Simulation summary

r2SCAN+rVV10 with HSE06 band edges gives the trigonal CaMg2N2(0001)/tetragonal MgF2(100) heterointerface a VBO (CaMg2N2 − MgF2) of 6.23 eV and a CBO (CaMg2N2 − MgF2) of -0.0943 eV. DFT-r2SCAN gives MgHf2P3 (P-3m1) a bare Drude plasma energy of 4.05 eV, a minimum principal-axis bare plasma energy ħω_p,min of 2.44 eV, a lowest plasmon excitation energy of 18.86 eV, an absorptance averaged over the solar spectrum in the opaque limit of 56 %, a visible transmittance T_vis at a film thickness of 10 nm of 40 % and a hyperbolic bandwidth of 0.06 eV. DFT-r2SCAN predicts that PuHgCuO5 (C2/c, monoclinic) has a m(Cu) of -0.64 μ_B and a m(Pu) of 1.82 μ_B. DFT-HSE06 gives CuNpSbO (P4/nmm, tetragonal) (applied [110]–[001] shear of +5.4%) a magnetic moment per atom of 0.81 μ_B/atom. DFT-r2SCAN predicts that NiNbB (Cmcm, orthorhombic) has an electrical resistivity along the a axis at 300 K of 20 μΩ cm, a resistivity ρ_b at T = 300 K of 66 μΩ cm and a ρ_c(300 K) of 24 μΩ cm. evGW0@r2SCAN predicts that NaHCl2 (Pnnm, orthorhombic) (+3% [010] uniaxial strain) has a calculated E_g (direct) of 8.888 eV. DFT-r2SCAN gives HfRu5Ga4 (P4/mmm) an interband ε_2 at 3 eV of 16 and an interband ε_2 at 5 eV of 8.5. r2SCAN+U gives Na2NpCl5 (Cmcm) a ⟨V_Bader⟩(Na) of 9.7 Å³, a ⟨V_Bader⟩(Np) of 21.9 Å³ and a ⟨V_Bader⟩(Cl) of 36.5 Å³.